Simulation summary

AsGeNb (P4/nmm) / r2SCAN meta-GGA / lattice constant a: 3.584 Å / lattice constant c: 7.940 Å / density: 7.829 g/cm³ / mean distance to the nearest neighbour: 2.666 Å
NaGaSnO4 (Pnma) / r2SCAN meta-GGA / formation energy: -1.94 eV/atom